DFT results

## HgB2GeO6 in R-3, -1.5% biaxial strain in the (11-20) plane
HSE06 hybrid DFT results
calculated VBM–CBM gap: 3.99 eV

## I-4 ZnIn2Se4(100) on Amm2 BaTiO3(100)
r2SCAN+rVV10 with HSE06 band edges results
valence band offset of ZnIn₂Se₄ with respect to BaTiO₃: 0.228 eV
conduction band offset of ZnIn₂Se₄ with respect to BaTiO₃: -1.47 eV

## YPd₃AuB in P6/mmm
r2SCAN meta-GGA results
ε_2^inter(3 eV): 10
ε_2^inter(5 eV): 6.4

## Cs₂RbK₃Br₆ in C2/m
r2SCAN+rVV10 results
⟨V_Bader⟩(Cs): 39.7 Å³
⟨V_Bader⟩(Rb): 30.3 Å³
⟨V_Bader⟩(K): 22.6 Å³
⟨V_Bader⟩(Br): 48.4 Å³

## orthorhombic antimony selenide (100) with an orthorhombic iron diphosphide (101) overlayer
r2SCAN+rVV10 results
separation work: 0.76 J/m²
shortest interatomic distance across the interface: 2.36 Å
interfacial dipole energy: 0.45 eV

## La₃Zn₂Sn in P3̄m1
r2SCAN meta-GGA results
partial DOS of La 5d states at E_F per eV and La atom: 1.23
partial DOS of La 4f states at E_F per eV and La atom: 0.12
partial DOS of Zn 3d states at E_F per eV and Zn atom: 0.012
partial DOS of Sn 5s states at E_F per eV and Sn atom: 0.045
partial DOS of Sn 5p states at E_F per eV and Sn atom: 0.22

## Ru₂HfSi in Fm3̄m, B_Si, in the growth that favours it most
r2SCAN with HSE06 band edges results
defect formation energy at the valence band maximum (q = 0): 2.52 eV
defect formation energy at the valence band maximum (q = -1): 2.52 eV

## C₈H₉BrF₃NO in P1
r2SCAN+rVV10 results
elastic stiffness C11: 35.1 GPa
elastic stiffness C12: 4.6 GPa
elastic stiffness C13: 5.6 GPa
elastic stiffness C22: 24.0 GPa
elastic stiffness C23: 8.1 GPa
elastic stiffness C33: 22.1 GPa

## Sr₂ScPt₃As₄ in P4̄m2
r2SCAN meta-GGA results
unscreened Drude plasma frequency ħω_p: 3.01 eV
minimum unscreened ħω_p over polarizations: 1.21 eV
first (lowest) plasmon energy: 13.79 eV
solar absorptance of an opaque sample: 53 %
luminous transmittance T_lum for a 10 nm thin film: 37 %
hyperbolic spectral bandwidth Δ(ħω): 0.00 eV

## CuMgMn₄O₈ in P1
r2SCAN+U results
hole mass m_h at 20 degrees from [101]: 1.7 m_0
hole mass m_h at 26 degrees from [11̄0]: 4.2 m_0
hole mass m_h at 15 degrees from [111̄]: 14 m_0

## Ti₃Ga (111) in Pm3̄m, 6.9 Å film
HSE06 hybrid DFT results
calculated VBM–CBM gap: 0.00 eV

## sapphire (Al₂O₃), nearest-neighbor C_O–Zr_Al pair
HSE06 hybrid DFT results
remark: C_O–Zr_Al(+4) may not be converged; the host may rearrange around C_O–Zr_Al(+4)
ε(+4/+3) − E_v: 1.55 eV
E_c − ε(+4/+3): 6.56 eV